r2SCAN meta-GGA gives Rb6CrF12 in P-1 a conventional cell volume (19 atoms) of 389.7 Å³.

AM05 predicts that SrTe3 in P-42_1m has a volume of the unit cell (8 atoms) of 257.3 Å³ and a volume per atom of 32.16 Å³.

MACE-MPA-0 (machine-learned potential) predicts that Nb2MnSi6 in C222 has a conventional cell volume of 248.5 Å³ and a number of atoms in the cell of 18.

DFT (PBEsol) predicts that MgSc3Pt2 in P4/mmm has a unit cell volume of 112.7 Å³, a number of formula units Z of 1 and a volume per atom of 18.78 Å³.

r2SCAN meta-GGA predicts that TaVWSi6 in Fmm2 has a unit cell volume of 487.4 Å³, a number of formula units Z of 4 and a volume per atom of 13.54 Å³.

PET-MAD-S 1.6 (machine-learned potential) gives wurtzite cadmium telluride in P6_3mc a unit cell volume (4 atoms) of 140.9 Å³.

r2SCAN meta-GGA gives BaPt2In2 in I4/mmm a conventional cell volume of 252.6 Å³ and a number of atoms in the cell of 10.

rVV10 predicts that Ge4O2SeTe in Pm has a conventional cell volume of 178.2 Å³, a number of atoms in the cell of 8 and a volume per atom of 22.28 Å³.

r²SCAN+SOC predicts that SrPd2SiAs in I4mm has a volume of the conventional unit cell of 190.0 Å³, a number of atoms in the cell of 10 and a volume per atom of 19.00 Å³.

MACE-MPA-0+D3(BJ) (machine-learned potential) gives AlSeH in P1 a unit-cell volume of 119.9 Å³ and a number of atoms in the cell of 6.

BLYP gives hafnium germanate in Cmmm a unit cell volume (Z = 2) of 139.6 Å³.

r2SCAN meta-GGA predicts that barium zinc pyrophosphate in C2 has a unit-cell volume of 316.4 Å³, a number of formula units Z of 2 and a volume per atom of 14.38 Å³.

vdW-DF3-opt1 gives RhPt2Cu2Ni3 in C2/m a volume of the unit cell of 197.7 Å³ and a number of atoms in the cell of 16.

HSE06+D3 gives LaF3 in P63/mmc a volume of the unit cell (Z = 2) of 107.8 Å³ and a volume per atom of 13.48 Å³.

DFT (PBEsol) gives CsRbHfBr4I2 in Cm a conventional cell volume (18 atoms) of 667.1 Å³.

PET-MAD-S 1.6 (machine-learned potential) predicts that MgZnSe2 in Pmn21 has a cell volume of 196.2 Å³ and a number of formula units Z of 2.

r²SCAN+D4 gives ZrSi2 in Cmcm a unit-cell volume (Z = 4) of 199.2 Å³.

N12 predicts that CdO in R3m has a unit cell volume (hexagonal axes, 24 atoms) of 391.8 Å³.

SCAN predicts that indium(III) oxide in R3m has a cell volume (hexagonal axes, 15 atoms) of 201.0 Å³ and a volume per atom of 13.40 Å³.

r²SCAN+rVV10 gives Bi2Fe4O9 in Pbam a unit cell volume of 399.9 Å³, a number of atoms in the cell of 30 and a volume per atom of 13.33 Å³.

r2SCAN meta-GGA gives SrRuPb2O6 in P2_1/c a volume of the conventional unit cell (Z = 2) of 293.8 Å³.

DFT (PBEsol) gives Ta3NbV2N6 in P321 a volume of the conventional unit cell of 126.5 Å³ and a number of formula units Z of 1.

r2SCAN meta-GGA gives K4CdP2 in R-3m a volume of the unit cell (hexagonal axes, Z = 3) of 757.9 Å³.

r2SCAN meta-GGA gives Y2Zn2Cu in C2/m a volume of the unit cell (Z = 4) of 410.6 Å³ and a volume per atom of 20.53 Å³.

r2SCAN meta-GGA predicts that FeSn2GeS4 in P1 has a conventional cell volume (8 atoms) of 165.5 Å³ and a volume per atom of 20.69 Å³.

HSE06+D3(BJ) gives K3Ga3S3Te2Se in P31m a unit cell volume (12 atoms) of 319.0 Å³.

LAK gives BaSi2 in P42/nmc a unit cell volume of 453.1 Å³ and a number of atoms in the cell of 12.

HSE06+D3 gives BiSeBr in P21/m a volume of the unit cell of 200.0 Å³, a number of atoms in the cell of 6 and a volume per atom of 33.33 Å³.

TM gives ScAl2N3 in Immm a conventional cell volume of 112.9 Å³ and a number of formula units Z of 2.

r2SCAN meta-GGA gives Ca2MgIrO6 in P21/c a unit cell volume of 229.4 Å³ and a number of atoms in the cell of 20.

vdW-DF2 gives Tl2212 in I4/mmm a volume of the unit cell (Z = 2) of 483.3 Å³.

SOGGA gives Ta4W3Al in Pmmm a volume of the unit cell (8 atoms) of 131.7 Å³.